DFT results

Within SevenNet-0 (machine-learned potential), tetragonal Ba-Nd-Zn compound Ba₃NdZn₄ [#123] is found to have a cell volume V of 255.0 Å³, a number of formula units Z of 1 and a volume per atom of 31.88 Å³. CuAu-type copper indium sulfide was studied in GGA-PBEsol, where its volume of the unit cell equals 83.17 Å³ and its number of formula units Z equals 1. rock-salt AgCl [Fm-3m] was studied in PET-OMAD-S (machine-learned potential), where its volume of the unit cell (8 atoms) equals 161.6 Å³ and its volume per atom equals 20.19 Å³. Within GGA-PBEsol, tetragonal AgBiSTe [#129] is found to have a unit cell volume (Z = 2) of 195.2 Å³ and a volume per atom of 24.40 Å³. Within r²SCAN, Ga5As3Te3 [Cm] is found to have a cell volume V (22 atoms) of 583.9 Å³. rhombohedral aluminum carbide was studied in GGA-PBEsol, where its unit cell volume (hexagonal axes) equals 241.0 Å³ and its number of formula units Z equals 3. orthorhombic barium tin sulfide (BaSnS₃) [#62] was studied in r2SCAN+rVV10, where its unit cell volume (20 atoms) equals 488.6 Å³. monoclinic indium aluminum nitride (In₃AlN₄) [#6] was studied in SevenNet-0 (machine-learned potential), where its unit cell volume equals 116.8 Å³, its number of formula units Z equals 1 and its volume per atom equals 14.60 Å³.